## ScCu2Au (I4/mmm)
r²SCAN results
density of states at the Fermi energy including spin-orbit interaction: 0.36 per eV per atom

## CrNpMoO6 (P-31c, No. 163)
r2SCAN+U results
theoretical bandgap energy: 1.13 eV

## SrMgCuGa2 (Imm2, No. 44)
r²SCAN results
average Bader charge of Sr: 1.35 e
average Bader charge of Mg: 1.43 e
average Bader charge of Cu: -1.07 e
average Bader charge of Ga: -0.85 e

## a-HZO (Zr:Hf = 83:17)
r²SCAN results
remark: a learned potential made the glass
zero-frequency dielectric constant: 22.803

## TbAg(C2O4)(SO4)·H2O (C2/m, No. 12)
r2SCAN+rVV10 results
Ag 4d orbital occupancy per atom: 9.9
mean energy of the filled silver 4d states measured from the valence band edge: -1.29 eV
Tb 5d orbital occupancy per atom: 1.2
mean energy of the filled terbium 5d states measured from the valence band edge: -4.98 eV
H 1s orbital occupancy per atom: 0.3
mean energy of the filled hydrogen 1s states measured from the valence band edge: -7.84 eV

## La4Ga2O9 cuspidine, CB electrons
r2SCAN + spin-orbit coupling results
peak τ-scaled power factor σS²/τ at room temperature: 2.9 ×10¹⁰ W/(m K² s)
peak τ-scaled power factor σS²/τ at 600 K: 8.4 ×10¹⁰ W/(m K² s)
peak τ-scaled power factor σS²/τ at 900 K: 13 ×10¹⁰ W/(m K² s)

## Rb4BeAs2 (R-3m)
GGA-PBEsol results
lowest ω_opt(Γ) (< 0 if imaginary): 34.18 cm^-1

## LaRhAsN (P4/nmm, No. 129)
r²SCAN results
plasma frequency: 2.21 eV
√⟨v_F²⟩: 2.93 ×10⁵ m/s
figure of merit ρ0λ: 32.2 ×10⁻¹⁶ Ω m²
minimum plasma energy ħω_p: 1.91 eV
plasma frequency along the direction where it is highest: 2.71 eV
figure of merit ρλ along the optimal transport axis: 21.3 ×10⁻¹⁶ Ω m²

## CoRu3 (Pmmn, No. 59)
r²SCAN results
electronic density of states at the Fermi level N(EF): 0.91 per eV per atom

## NbMoPd4 (Pmmm, No. 47)
r²SCAN results
interband ε2 at 0.5 eV: 50
interband ε2 at 0.75 eV: 42
interband ε2 at 1 eV: 32
interband ε2 at 1.25 eV: 37
interband ε2 at 1.5 eV: 31
interband ε2 at 2 eV: 27

## Cs2KMoF6 (Fm-3m, No. 225)
CHGNet 0.3.0 (machine-learned potential) results
remark: without LO-TO splitting
highest optical phonon frequency at Γ: 477 cm^-1

## Co2RuGa4 (I4/mmm, No. 139)
r²SCAN results
hyperbolic bandwidth: 0.00 eV
average imaginary part of the interband relative permittivity (800–2500 nm): 35

## Sr2BaCaMg2P2As2 (Cm)
PET-OMat-S (machine-learned potential) results
θD from elastic constants: 278.8 K

## K2Ag3F8 (P4/mmm, No. 123)
r²SCAN results
total magnetic moment per atom: 0.00 μB per atom

## BaAg2BiAs (P4/nmm, No. 129)
r2SCAN+rVV10 results
formation enthalpy: -0.55 eV per atom

## Ni5Sb (Cmmm)
r²SCAN results
Ni 3d orbital occupancy per atom: 8.9
barycentre of the filled part of the Ni 3d band referenced to the Fermi energy: -2.02 eV
Sb 5s orbital occupancy per atom: 1.6
barycentre of the filled part of the Sb 5s band referenced to the Fermi energy: -11.08 eV
Sb 5p orbital occupancy per atom: 3.6
barycentre of the filled part of the Sb 5p band referenced to the Fermi energy: -5.46 eV

## InAs/Hg0.3125Zn0.6875Se0.75Te0.25, strained to Cd0.0625Mg0.9375Se (110)
HSE06 + spin-orbit coupling results
valence band offset (InAs relative to Hg0.3125Zn0.6875Se0.75Te0.25): 0.428 eV
theoretical band gap Eg of InAs: 0.372 eV
theoretical band gap Eg of Hg0.3125Zn0.6875Se0.75Te0.25: 0.986 eV

## monolayer ZrS2 on Cd(0001)
r2SCAN+rVV10 results
work per unit area to rigidly separate the interface: 0.620 J m⁻²
interfacial separation d_int: 2.962 Å
contact work function: 3.909 eV
E_vac(with sheet) − E_vac(without sheet): 1.320 eV

## Cs3LaI6 (P42/m, No. 84)
r2SCAN+rVV10 shifted to the HSE06 gap results
ordinary index no at 589 nm (E ⊥ c): 1.96
index of refraction for c-polarized light (589 nm): 1.95

## VRu2Zn (Cmcm, No. 63)
r²SCAN results
Vzz at the V nucleus: -2.12 ×10²¹ V/m²
EFG asymmetry parameter η at the V site: 0.31
size of the V NMR quadrupolar coupling CQ: 2.66 MHz
highest NQR transition frequency for V: 0.565 MHz
Vzz at the Ru nucleus: 3.27 ×10²¹ V/m²
EFG asymmetry parameter η at the Ru site: 0.65

## LaPd3Rh4O12 (Im-3, No. 204)
r²SCAN results
Vzz at the La nucleus: 0.00 ×10²¹ V/m²
Vzz at the Rh nucleus: 4.09 ×10²¹ V/m²
EFG asymmetry parameter η at the Rh site: 0.00
Vzz at the O nucleus: -9.96 ×10²¹ V/m²
EFG asymmetry parameter η at the O site: 0.53
size of the O NMR quadrupolar coupling CQ: 6.17 MHz

## (100) Cs2SnCl4Br2 surface (I4/mmm, No. 139), 11.3 Å slab
HSE results
theoretical bandgap energy: 3.61 eV

## NdSeF (P4/nmm, No. 129)
r²SCAN results
remark: 4f levels left out
energy above the convex hull: 0.0 meV atom⁻¹
mass density: 6.88 g/cm3

## Ca2Cu4SnAs3 (P-4m2, No. 115)
r²SCAN results
average Bader charge of Ca: 1.44 e
average Bader charge of Cu: -0.05 e
average Bader charge of Sn: 0.08 e
average Bader charge of As: -0.92 e